{"compound": "Cu3Au8Ga2", "space_group": "P2/m", "method": "r2SCAN meta-GGA", "energy above hull (E_hull) [meV atom⁻¹]": 61, "cohesive energy [eV per atom]": 3.48, "electronic density of states at the Fermi level N(E_F) [per eV per atom]": 0.36, "bare linear specific-heat coefficient γ_b [mJ/(mol K²)]": 10.9, "density [g/cm³]": 14.09, "formation enthalpy with spin-orbit coupling [eV per atom]": -0.050}
{"compound": "rhombohedral Ba4Mn3O12Sc", "space_group": "R-3m", "method": "r²SCAN+U", "lattice vibrational entropy at 50 K [J/(mol K)]": 36, "lattice vibrational entropy at 100 K [J/(mol K)]": 122, "lattice vibrational entropy at 200 K [J/(mol K)]": 298, "lattice vibrational entropy at 298 K [J/(mol K)]": 444, "lattice vibrational entropy at 600 K [J/(mol K)]": 752, "lattice vibrational entropy at 1000 K [J/(mol K)]": 998}
{"compound": "tetragonal Pd5Pt4Si4", "space_group": "I4/m", "method": "r2SCAN meta-GGA", "energy above hull (E_hull) [meV atom⁻¹]": 95, "cohesive energy [eV per atom]": 5.38, "electronic density of states at the Fermi level N(E_F) [per eV per atom]": 0.23, "bare linear specific-heat coefficient γ_b [mJ/(mol K²)]": 7.0, "density [g/cm³]": 12.6, "formation enthalpy with spin-orbit coupling [eV per atom]": -0.595}
{"compound": "orthorhombic CrFe2Zn", "space_group": "Cmm2", "method": "r2SCAN meta-GGA", "energy above hull (E_hull) [meV atom⁻¹]": 201, "cohesive energy [eV per atom]": 3.41, "electronic density of states at the Fermi level N(E_F) [per eV per atom]": 0.56, "bare linear specific-heat coefficient γ_b [mJ/(mol K²)]": 5.28, "density [g/cm³]": 7.93}